Computed values

[PET-OMat, harmonic, at constant volume, on a structure that the potential relaxed and DFT didn't] Cr₆C [C2/m]: harmonic phonon heat capacity at 298 K calculated with a machine-learned potential = 145.6 J/(mol K)
[a learned potential, harmonic, at constant volume, on a structure that the potential relaxed and DFT didn't] α-quartz SiO2 [P3221]: harmonic phonon heat capacity at 298 K calculated with a machine-learned potential = 43.5 J/(mol K) [expt.: heat capacity 44.4 J/(mol K) (quartz, 300 K, constant stress)]
[a learned potential, harmonic, at constant volume, without any electrons' part, on a structure that the potential relaxed and DFT didn't] YScHfSe₅ [C2]: harmonic phonon heat capacity at 298 K calculated with a machine-learned potential = 189.6 J/(mol K)
[PET-MAD, harmonic, at constant volume, on a structure that the potential relaxed and DFT didn't] GeTa2O7 [Pnma]: harmonic phonon heat capacity at 298 K calculated with a machine-learned potential = 184 J/(mol K)
[PET-MAD, harmonic, at constant volume, on a structure that the potential relaxed and DFT didn't] CuSc3O6 [P-1]: harmonic phonon heat capacity at 298 K calculated with a machine-learned potential = 189 J/(mol K)
[a learned potential, harmonic, at constant volume, without any electrons' part, on a structure that the potential relaxed and DFT didn't] KNbS₅ [P2₁/c]: harmonic phonon heat capacity at 298 K calculated with a machine-learned potential = 154.7 J/(mol K)
[PET-OMat, harmonic, at constant volume, on a structure that the potential relaxed and DFT didn't] Mn3CoSb5 [Cmc21]: harmonic phonon heat capacity at 298 K calculated with a machine-learned potential = 215.1 J/(mol K)
[a learned potential, harmonic, at constant volume, without any electrons' part, on a structure that the potential relaxed and DFT didn't] chalcopyrite magnesium silicon phosphide (MgSiP2): harmonic phonon heat capacity at 298 K calculated with a machine-learned potential = 82.0 J/(mol K)
[PET-MAD, harmonic, at constant volume, on a structure that the potential relaxed and DFT didn't] ordered Sn₀.₅Ge₀.₅O₂ [P2/c]: harmonic phonon heat capacity at 298 K calculated with a machine-learned potential = 53.1 J/(mol K)
[a learned potential, harmonic, at constant volume, without any electrons' part, on a structure that the potential relaxed and DFT didn't] LaAg₂Cd₉ [I4₁/amd], element: La: harmonic phonon heat capacity at 298 K calculated with a machine-learned potential = 293 J/(mol K)
[PET-MAD, harmonic, at constant volume, on a structure that the potential relaxed and DFT didn't] BaLa₂Ga₂As₄ [Pc]: harmonic phonon heat capacity at 298 K calculated with a machine-learned potential = 216.0 J/(mol K)
[PET-MAD, harmonic, at constant volume, on a structure that the potential relaxed and DFT didn't] Ga₂SiO₅ [Pnma]: harmonic phonon heat capacity at 298 K calculated with a machine-learned potential = 136.0 J/(mol K)
[a learned potential, harmonic, at constant volume, without any electrons' part, on a structure that the potential relaxed and DFT didn't] TiNb₃V₇Mo [R3m]: harmonic phonon heat capacity at 298 K calculated with a machine-learned potential = 276 J/(mol K)
[PET-OMat, harmonic, at constant volume, on a structure that the potential relaxed and DFT didn't] Ba₂SmMgN₃ [C2/m]: harmonic phonon heat capacity at 298 K calculated with a machine-learned potential = 152.6 J/(mol K)
[PET-MAD, harmonic, at constant volume, on a structure that the potential relaxed and DFT didn't] CaMg5Bi3 [P-3m1]: harmonic phonon heat capacity at 298 K calculated with a machine-learned potential = 214.2 J/(mol K)
[PET-MAD, harmonic, at constant volume, on a structure that the potential relaxed and DFT didn't] InBS₃ [P6₁]: harmonic phonon heat capacity at 298 K calculated with a machine-learned potential = 101.0 J/(mol K)
[PET-OMat, harmonic, at constant volume, on a structure that the potential relaxed and DFT didn't] Cu₃SnO₅ [P2₁]: harmonic phonon heat capacity at 298 K calculated with a machine-learned potential = 181.8 J/(mol K)
[a learned potential, harmonic, at constant volume, on a structure that the potential relaxed and DFT didn't] CuNOF₄ [Cc]: harmonic phonon heat capacity at 298 K calculated with a machine-learned potential = 138.6 J/(mol K)
[PET-MAD, harmonic, at constant volume, on a structure that the potential relaxed and DFT didn't] ZrB8 [Cm]: harmonic phonon heat capacity at 298 K calculated with a machine-learned potential = 119.7 J/(mol K)
[PET-MAD, harmonic, at constant volume, on a structure that the potential relaxed and DFT didn't] Au₂TiSi [Pmmn]: harmonic phonon heat capacity at 298 K calculated with a machine-learned potential = 91.2 J/(mol K)
[a learned potential, harmonic, at constant volume, without any electrons' part, on a structure that the potential relaxed and DFT didn't] K₂NaRuO₅ [P3₁]: harmonic phonon heat capacity at 298 K calculated with a machine-learned potential = 181.8 J/(mol K)
[PET-OMat, harmonic, at constant volume, on a structure that the potential relaxed and DFT didn't] Au2RuMoO6 [P3]: harmonic phonon heat capacity at 298 K calculated with a machine-learned potential = 198 J/(mol K)
[PET-MAD, harmonic, at constant volume, on a structure that the potential relaxed and DFT didn't] Y₂ThRu₆ [C2/c]: harmonic phonon heat capacity at 298 K calculated with a machine-learned potential = 216.9 J/(mol K)
[PET-MAD, harmonic, at constant volume, on a structure that the potential relaxed and DFT didn't] Pt₂ScInTe₅ [C2/m]: harmonic phonon heat capacity at 298 K calculated with a machine-learned potential = 217.8 J/(mol K)
[PET-MAD, harmonic, at constant volume, on a structure that the potential relaxed and DFT didn't] NiAl₃SiN₅ [P4̄2m]: harmonic phonon heat capacity at 298 K calculated with a machine-learned potential = 150 J/(mol K)
[PET-MAD, harmonic, at constant volume, on a structure that the potential relaxed and DFT didn't] LaScC₂ [C2/m]: harmonic phonon heat capacity at 298 K calculated with a machine-learned potential = 83.6 J/(mol K)
[a learned potential, harmonic, at constant volume, on a structure that the potential relaxed and DFT didn't] CsNO₃ (cesium nitrate) [Pmmn]: harmonic phonon heat capacity at 298 K calculated with a machine-learned potential = 84.5 J/(mol K)
[a learned potential, harmonic, at constant volume, without any electrons' part, on a structure that the potential relaxed and DFT didn't] NaBaO₃ [C2/m]: harmonic phonon heat capacity at 298 K calculated with a machine-learned potential = 106.5 J/(mol K)
[PET-OMat, harmonic, at constant volume, on a structure that the potential relaxed and DFT didn't] TaCo₂As₃ [P6̄m2]: harmonic phonon heat capacity at 298 K calculated with a machine-learned potential = 141.6 J/(mol K)
[PET-OMat, harmonic, at constant volume, on a structure that the potential relaxed and DFT didn't] LaMnHfO5 [Pbam]: harmonic phonon heat capacity at 298 K calculated with a machine-learned potential = 160.0 J/(mol K)
[PET-OMat, harmonic, at constant volume, on a structure that the potential relaxed and DFT didn't] PbMnZrO₅ [R3̄]: harmonic phonon heat capacity at 298 K calculated with a machine-learned potential = 160.0 J/(mol K)
[a learned potential, harmonic, at constant volume, on a structure that the potential relaxed and DFT didn't] Ag [P-3c1]: harmonic phonon heat capacity at 298 K calculated with a machine-learned potential = 24.3 J/(mol K) [expt.: Ag (Fm-3m): heat capacity 25.2 J/(mol K) (293 K, purest)]